Computed values

With r2SCAN+rVV10, we obtain for vanadium replacing Cd (site 1 of 4) in ordered CdSe$_{0.25}$Te$_{0.75}$ (R3m) (25% V substitution) a total spin magnetic moment of the cell of 2.971 μB and a highest spin moment of any atom of 2.633 μB. Calculations on Sb replacing Si (site 2 of 2) in ordered Ge$_{0.5}$Si$_{2.5}$N$_4$ (I-4) (1 in every 10 substituted) with DFT (r2SCAN) yield a total spin magnetic moment of the cell of 1 μB and a highest spin moment of any atom of 0.182 μB. With DFT-PBE, we obtain for P replacing Se (site 1 of 4) in SSeSi (P1) (8.33% P substitution) a total spin magnetic moment of the cell of 1 μB and a highest spin moment of any atom of 0.761 μB. Calculations on a neutral In-site vacancy (site 2 of 2) in AlIn$_2$O$_6$Sc (R3) (calculated in a cell of 40 atoms) with optB88-vdW yield a total spin magnetic moment of the cell of 3 μB and a highest spin moment of any atom of 0.452 μB. Calculations on Au replacing Hg in ordered Hg$_{0.5}$Zn$_{0.5}$S (P6$_3$mc) (1 in every 8 substituted) with r2SCAN+D3(BJ) (remark: doubtful: the moment doesn't fit the electron count, so bands are partly filled on this k-mesh) yield a total spin magnetic moment of the cell of 0.768 μB and a highest spin moment of any atom of 0.170 μB. Calculations on Sb replacing Ti in C$_2$SiTi (P6$_3$mc) (12.5% Sb substitution) with DFT-PBEsol (remark: doubtful) yield a total spin magnetic moment of the cell of 0.359 μB and a highest spin moment of any atom of 0.046 μB. Calculations on a neutral B-site vacancy in BPS$_4$ (I222) (+2.4% biaxial strain in the (001) plane, 36-atom supercell) with rev-vdW-DF2 (remark: doubtful: the moment doesn't fit the electron count, so bands are partly filled on this k-mesh) yield a total spin magnetic moment of the cell of 2.833 μB and a highest spin moment of any atom of 0.329 μB. Calculations on N substituting for O (site 3 of 3) in Ta2O5 (Cmmm) (under +0.8% of biaxial strain in the (001) plane, 5% N) with DFT (r2SCAN) yield a total spin magnetic moment of the cell of 1 μB and a highest spin moment of any atom of 0.577 μB. With DFT-PBEsol, we obtain for F replacing O (site 2 of 4) in CaO$_4$Zn$_3$ (R3m) (25% F substitution) (remark: doubtful) a total spin magnetic moment of the cell of 0.188 μB and a highest spin moment of any atom of 0.030 μB. With DFT-PBE, we obtain for Bi replacing Ge in GeN$_2$OSi (Cm) (16.7% Bi substitution) a total spin magnetic moment of the cell of 0.999 μB and a highest spin moment of any atom of 0.258 μB. With DFT (LDA), we obtain for Cd replacing Ga in Al$_2$GaInO$_6$ (R3) (1 in every 4 substituted) a total spin magnetic moment of the cell of 1 μB and a highest spin moment of any atom of 0.107 μB. With DFT-PBEsol, we obtain for neutral interstitial S in Cr$_2$MnS$_4$ (Fd-3m) (calculated in a cell of 28 atoms) a total spin magnetic moment of the cell of 3.999 μB and a highest spin moment of any atom of 3.916 μB. With DFT-PBEsol, we obtain for Ga replacing Si (site 1 of 2) in α-N$_4$Si$_3$ (1 in every 12 substituted) (remark: doubtful) a total spin magnetic moment of the cell of 0.498 μB and a highest spin moment of any atom of 0.096 μB. Calculations on As replacing S (next to 2 Nb and 1 W) in NbS$_8$VW$_2$ (Pmm2) (12.5% As substitution) with PBE+D3(BJ) yield a total spin magnetic moment of the cell of 0.001 μB. Calculations on a neutral B-site vacancy in B$_2$O$_6$ScY (R-3) (calculated in a cell of 40 atoms) with DFT-PBEsol yield a total spin magnetic moment of the cell of 2.999 μB and a highest spin moment of any atom of 0.500 μB. With DFT (r2SCAN), we obtain for V substituting for Se in MgSeO4 (Cmcm) (1 in 6) a total spin magnetic moment of the cell of 1 μB and a highest spin moment of any atom of 0.217 μB. Calculations on Ba replacing Rb in LuRbSe$_2$ (R-3m) (1 in every 7 substituted) with DFT-PBEsol (remark: doubtful) yield a total spin magnetic moment of the cell of 0.165 μB and a highest spin moment of any atom of 0.005 μB. With DFT (r2SCAN), we obtain for Ge2AlSi13 (P1) (close pair) a total spin magnetic moment of the cell of 0.000 μB, a highest spin moment of any atom of 0.000 μB and a pair interaction energy (negative = attractive) of -0.030 eV. With DFT-PBEsol, we obtain for Au replacing Zn in GaO$_4$TlZn (R3m) (1 in every 4 substituted) (remark: doubtful) a total spin magnetic moment of the cell of 0.406 μB and a highest spin moment of any atom of 0.169 μB. With DFT-PBE, we obtain for As substituting for Se in a sheet of GaSe (12.5% As) a total spin magnetic moment of the cell of 0.999 μB and a highest spin moment of any atom of 0.145 μB. Calculations on a neutral Ba vacancy in BaTiO3 (Pm) (under -1% of biaxial strain in the (001) plane, 30-atom cell) with DFT-PBEsol (remark: doubtful: the moment doesn't fit the electron count, so bands are partly filled on this k-mesh) yield a total spin magnetic moment of the cell of 1.426 μB and a highest spin moment of any atom of 0.143 μB. Calculations on a neutral Sb-site vacancy in ordered AlAs$_{0.5}$Sb$_{0.5}$ (R3m) (calculated in a cell of 28 atoms) with DFT-PBE (remark: doubtful: the moment doesn't fit the electron count, so bands are partly filled on this k-mesh) yield a total spin magnetic moment of the cell of 0.852 μB and a highest spin moment of any atom of 0.043 μB. Calculations on Mo replacing Nb in KLi$_4$NbO$_5$ (P-1) (1 in every 4 substituted) with DFT-PBEsol yield a total spin magnetic moment of the cell of 1 μB. Calculations on Fe replacing Ga in chalcopyrite In$_{0.5}$Ga$_{0.5}$P (1 in every 8 substituted) with DFT (LDA) (remark: doubtful: the moment doesn't fit the electron count, so bands are partly filled on this k-mesh) yield a total spin magnetic moment of the cell of 3.591 μB and a highest spin moment of any atom of 2.699 μB. With DFT-PBE, we obtain for Zn replacing Bi (site 2 of 2) in Bi$_2$MgS$_6$Ti (R3) (1 in every 6 substituted) (remark: doubtful) a total spin magnetic moment of the cell of 0.001 μB and a highest spin moment of any atom of 0.000 μB. Calculations on neutral interstitial B in AlBN$_2$ (Cm) (calculated in a cell of 32 atoms) with DFT-PBE yield a total spin magnetic moment of the cell of 1 μB and a highest spin moment of any atom of 0.216 μB. Calculations on In replacing Zn (site 5 of 6) in S$_5$TeZn$_6$ (Cm) (1 in every 12 substituted) with DFT-PBE (remark: doubtful: the moment doesn't fit the electron count, so bands are partly filled on this k-mesh) yield a total spin magnetic moment of the cell of 0.548 μB and a highest spin moment of any atom of 0.102 μB. Calculations on Te replacing Cl (next to 4 Br, 2 Cl, 4 Cs and 4 Rb) in BrCl$_3$Cs$_2$Rb$_2$ (Pmm2) (+0.8% equibiaxial strain parallel to (100), a {110} plane of the underlying tetragonal lattice, Te doping level 16.7%) with PBE+D4 yield a total spin magnetic moment of the cell of 1 μB and a highest spin moment of any atom of 0.880 μB. With r2SCANh, we obtain for Hg replacing Ga (site 1 of 4) in AlGa$_4$In$_3$Se$_8$ (P3m1) (25% Hg substitution) (remark: doubtful) a total spin magnetic moment of the cell of 0.200 μB and a highest spin moment of any atom of 0.139 μB. Calculations on C replacing N (site 4 of 8) in GeN$_4$Si$_2$ (Pm) (12.5% C substitution) with DFT-PBEsol yield a total spin magnetic moment of the cell of 0.999 μB and a highest spin moment of any atom of 0.368 μB. With DFT (LDA), we obtain for Cl replacing Se in MoSSe (P-6m2) (1 in every 8 substituted) (remark: doubtful) a total spin magnetic moment of the cell of 0.046 μB and a highest spin moment of any atom of 0.010 μB. Calculations on Cd replacing Ga in GaIn$_2$O$_6$Sc (R3) (1 in every 4 substituted) with DFT-PBEsol yield a total spin magnetic moment of the cell of 1 μB and a highest spin moment of any atom of 0.107 μB.